NiFe2Pt (R-3m)
functional: HSE03
D(E) averaged from about 0.2 eV below to about 0.2 eV above EF: 0.734 states/eV per atom
spin polarization P close to the Fermi level: -64.83 %
max. atomic spin moment ms: 3.447 Bohr magnetons

LuLaP2 (R-3m)
functional: rMS-RPBEl
D(E) averaged from about 0.2 eV below to about 0.2 eV above EF: 0.091 states/eV per atom